Simulation summary

1. In2AsN in P4/mmm, #123: LDA unit cell volume 70.17 Å³, number of atoms in the cell 4, volume per atom 17.54 Å³